First-principles data

- tetragonal Cd4SSe2Te in P-4m2: Stillinger-Weber (force field) Voigt–Reuss–Hill shear modulus 28.46 GPa, E_VRH 72.02 GPa, elastic stiffness coefficient c11 87.60 GPa, elastic stiffness coefficient c12 26.91 GPa, elastic stiffness coefficient c13 36.81 GPa, elastic stiffness coefficient c33 84.23 GPa